With r²SCAN, we obtain for La8Co2Ru (C2/m, no. 12) an energy above the ground-state hull of 89 meV per atom, a cohesive energy per atom of 4.34 eV per atom, a density of states at the Fermi level of 0.83 per eV per atom, an unrenormalized Sommerfeld coefficient γ_0 of 21.4 mJ/(mol K²) and a crystallographic density D_x of 6.38 g cm⁻³.

With PBEsol, harmonic, at constant volume, we obtain for AgSbSe (Pmn2_1, no. 31) an isochoric heat capacity at T = 298 K from harmonic lattice dynamics (DFT-PBEsol) of 72.9 J/(mol K).

With r²SCAN, we obtain for Cu3TaTe2S2 (Cmm2, no. 35) an entropy of lattice vibrations at 50 K of 39.2 J/(mol K), an entropy of lattice vibrations at 100 K of 107.2 J/(mol K), an entropy of lattice vibrations at 200 K of 214.4 J/(mol K), an entropy of lattice vibrations at 298 K of 286.4 J/(mol K), an entropy of lattice vibrations at 600 K of 420.8 J/(mol K) and an entropy of lattice vibrations at 1000 K of 521.6 J/(mol K).

In experiments on MoB (phase not stated), the Sommerfeld coefficient is 2.32 mJ/(mol K²). With PBEsol+DMFT, we obtain for MoB (Pnma, no. 62) an electronic specific-heat coefficient γ of 3.206 mJ/(mol K²).